Calculated properties

## CdHgBe₄S₆ (#156)
HSE06 results
cell volume (12 atoms): 211.8 Å³
volume per atom: 17.65 Å³

## Sb₂AsNF (#12)
PET-MAD-S 1.6 (machine-learned potential) results
volume of the conventional unit cell: 422.5 Å³
number of formula units Z: 4

## AlIn2GaO6 (R3)
LDA results
volume of the conventional unit cell (hexagonal axes): 318.3 Å³
number of formula units Z: 3

## PbMgFeH6 (F-43m)
PBE results
unit-cell volume: 341.7 Å³
number of atoms in the cell: 36

## Ni3PdRu4Bi8 (P-3m1)
r2SCAN results
unit cell volume (16 atoms): 328.4 Å³
volume per atom: 20.53 Å³

## LiAl₅Sb₄Te₂ (#5)
r2SCAN+rVV10 results
volume of the conventional unit cell: 1401 Å³
number of atoms in the cell: 48

## Sr₂ZrPdO₆ (#225)
r2SCAN results
cell volume V: 520.5 Å³
number of atoms in the cell: 40

## B1 ScN
r2SCAN results
volume of the conventional unit cell: 91.00 Å³
number of atoms in the cell: 8
volume per atom: 11.38 Å³

## TaVSi2Sb2 (P4mm)
HSE06 results
conventional cell volume: 101.9 Å³
number of formula units Z: 1

## CaIn₂Bi (#12)
SOGGA results
volume of the conventional unit cell (8 atoms): 212.5 Å³

## Ca₂HfZrAs₄ (#10)
r2SCAN results
cell volume: 183.4 Å³
number of formula units Z: 1

## HfRh₄Cu₂Si (#123)
PBEsol results
volume of the unit cell (Z = 1): 107.5 Å³